Simulation summary

MnCN2 (P6_3/mmc); PBEsol+SOC (remark: not the ground state); net magnetic moment: 4.99 μB/formula unit
PdTaCu3Te4 (P-43m); r2SCAN+rVV10; net magnetic moment: 0.00 μB/formula unit
Sr2Ir5B4 (Fmmm); DFT (r2SCAN); net magnetic moment: 0.00 μB/formula unit
Sr3Pd4As4 (Pmmm); r2SCAN+rVV10; net magnetic moment: 0.00 μB/formula unit
AlRh3Fe2 (P-3m1); DFT (r2SCAN); net magnetic moment: 8.91 μB/formula unit
Nb2VSnSe8 (P3m1); rev-vdW-DF2 (remark: another spin order may be lower); net magnetic moment: 1.12 μB/formula unit
Fe4N (I4/mmm); DFT (r2SCAN); net magnetic moment: 10.98 μB/formula unit
TaFeO4 (F222); hybrid DFT (HSE06); net magnetic moment: 0.00 μB/formula unit
PtLaSi (P-6m2); DFT (r2SCAN); net magnetic moment: 0.00 μB/formula unit
Sc3NaSe4 (R-3m); DFT (r2SCAN); net magnetic moment: 0.00 μB/formula unit
Np4LaO12 (P-1); r2SCAN+U; net magnetic moment: 0.00 μB/formula unit
Sn3Co8Mn4Si (R-3m); DFT-PBEsol (remark: another spin order may be lower); net magnetic moment: 20.01 μB/formula unit
SnIrCoMg (F-43m); DFT-PBEsol; net magnetic moment: 0.33 μB/formula unit
GaZn3Sr3 (C2/m); DFT (r2SCAN) (remark: the magnetic order is undecided); net magnetic moment: 0.29 μB/formula unit
TcHg6Ag16NaSi8O32 (C2); DFT (r2SCAN) (remark: the magnetic order is undecided); net magnetic moment: 4.00 μB/formula unit
Sc2Cr3Si5 (Ibam); DFT-PBE; net magnetic moment: 0.00 μB/formula unit